Simulation summary

Compound  Space group  Functional  Result
In5GaP3Sb3  P3m1  r2SCAN  volume per atom 29.4 Å3/atom
Ba3Pt8In  R3m, #160  r2SCAN  interband contribution to ε_2 at 3 eV 14; interband contribution to ε_2 at 5 eV 7.6
Pd6Cu5Se  Immm, #71  r2SCAN  Re(ε) at 633 nm -7.5; imaginary relative permittivity (2nk) at 633 nm 20
Ga3AlP4  I-42m, #121  HSE06  net magnetization 0.00 Bohr magnetons per atom